DFT results

r2SCAN+U run on bismuth manganese oxide Bi25MnO40 (C2) finished: formation energy = -1.38 eV atom⁻¹
r²SCAN run on Ca-Ag-In compound Ca2Ag2In (P4/mbm) finished: Ag–Ag nearest-neighbor distance = 2.76 Å, nearest-neighbour Ca–Ag distance = 3.00 Å, nearest-neighbour Ag–In distance = 3.11 Å
r²SCAN run on calcium silver nitride Ca2AgN (R3m) finished: position of the reflectivity dip = 400 nm, dip reflectivity R_dip = 34 %
r²SCAN run on BaAu2O2 (I41/amd) finished: hole eff. mass (ab plane) = 1.1 m0, mh* along c = 2.5 m0
r2SCAN+U run on V7O13 (P-1) (remark: has imaginary modes; may be too low, without LO-TO splitting) finished: phonon cut-off frequency ν_max = 773 cm⁻¹
r²SCAN run on La2PrNdO4Se3 (Amm2) finished: occupation n_5d per Nd atom = 1.4, occupied Nd 5d band center relative to the valence band maximum = -3.06 eV, occupation n_2p per O atom = 4.8, occupied O 2p band center relative to the valence band maximum = -2.90 eV, occupation n_4p per Se atom = 4.5, occupied Se 4p band center relative to the valence band maximum = -2.01 eV
r2SCAN+U run on Cs2PaNp3O12 (P-1) finished: nearest-neighbour Np–O distance = 1.95 Å, nearest-neighbour Pa–O distance = 2.10 Å, nearest-neighbour Cs–O distance = 3.37 Å
r2SCAN+rVV10 run on copper gold indium selenide CuAuIn2Se4 (I-42m) finished: real permittivity ε′ at 633 nm = 6.7, optical dielectric constant (imaginary part, 633 nm) = 5.5
r2SCAN+U run on Sr2FeRhO6 (R-3), at 300 K finished: phonon frequency below which 50% of the heat is carried for a grain size of 100 nm = 124 cm⁻¹, phonon frequency below which 90% of the heat is carried for a grain size of 100 nm = 358 cm⁻¹
r²SCAN run on Sc-Mg-Pd compound ScMg4Pd5 (P4/mmm) finished: modulus of rigidity (G) = 31.4 GPa, Young's modulus of elasticity = 85.7 GPa, Poisson ratio = 0.36, crystal density = 6.92 g/cm^3, bulk modulus −V(∂P/∂V) = 106 GPa, elastic anisotropy (universal index) = 3.0
r2SCAN+rVV10 run on cesium platinum antimonide Cs5PtSb2 (R-3m) finished: resistivity–mean free path product along the worst axis = 136 ×10⁻¹⁶ Ω m², current spin polarization = -94 %
HSE run on Ho(TeO3)Cl (Pnma) (remark: 4f levels left out) finished: calculated bandgap energy = 5.16 eV
r2SCAN+rVV10 run on cesium arsenide Cs3As2 (C2/c) finished: occupation n_5p per Cs atom = 5.9, centre of gravity of the occupied Cs 5p states with respect to the Fermi energy = -10.00 eV, occupation n_4s per As atom = 1.7, centre of gravity of the occupied As 4s states with respect to the Fermi energy = -10.01 eV, occupation n_4p per As atom = 4.2, centre of gravity of the occupied As 4p states with respect to the Fermi energy = -1.82 eV
r²SCAN run on magnesium cadmium sulfide MgCd6S7 (R3m) finished: me* = 0.18 m0
r2SCAN shifted to the HSE06 gap run on barium tin germanide Ba6SnGe2 (Immm) finished: calculated E_onset − Eg = 0.25 eV, lowest photon energy with direct absorption coefficient α_dir ≥ 10 μm⁻¹ = 0.95 eV, optical absorption coefficient for vertical transitions at a wavelength of 589 nm = 48 per μm, photovoltaic efficiency limit of a 0.5 μm film from direct optical transitions = 11.7 %
r²SCAN run on barium lanthanum tantalum oxide Ba2LaTaO6 (Fm-3m) finished: me* = 0.71 m0
r2SCAN+rVV10 run on Ba3P2O2S6 (P-3m1) finished: Pugh's ductility index (B/G) = 2.56, longitudinal sound velocity = 3.95 km s⁻¹, transverse elastic wave velocity vt = 2.00 km s⁻¹, mean sound speed = 2.24 km s⁻¹, ΘD = 231 K, minimum lattice thermal conductivity = 0.53 W/m·K
r²SCAN run on Ca2Mg2GeSi (P4mm) finished: one-dimensional rms displacement of Ca atoms at 298 K = 0.108 Å, one-dimensional rms displacement of Mg atoms at 298 K = 0.096 Å, one-dimensional rms displacement of Ge atoms at 298 K = 0.092 Å, one-dimensional rms displacement of Si atoms at 298 K = 0.092 Å
r²SCAN run on CsHgF6 (C2/m) finished: mean Bader atomic volume of cesium = 36.8 Å3, mean Bader atomic volume of mercury = 12.5 Å3, mean Bader atomic volume of fluorine = 16.8 Å3
vdW-DF3-opt1 run on Pd-Ag compound Pd2Ag7 (P-62m) finished: DOS within ~0.4 eV of EF = 0.321 states/eV per atom
r²SCAN run on La-Sn-Bi compound La6SnBi (P4/mmm), (001)-oriented surface, LaBi termination above 2 La finished: work function Φ = 2.63 eV
r²SCAN run on calcium copper zinc silicide CaCuZnSi2 (I-4m2) finished: Si-site Vzz = 0.81 ×10²¹ V/m², electric field gradient asymmetry η at the silicon nucleus = 0.53
PBEsol+DMFT run on titanium zinc antimonide Ti2ZnSb3 (P-4m2) finished: long-time d-shell moment in the paramagnet (maximum over sites) = 0.218 Bohr magnetons, max. instantaneous d moment = 1.679 Bohr magnetons, quasi-particle mass in units of the bare band mass = 1.214
MACE-MPA-0 (machine-learned potential) run on InGa2B2As5 (R3m) finished: lowest ω_opt(Γ) (< 0 if imaginary) = 37.59 cm⁻¹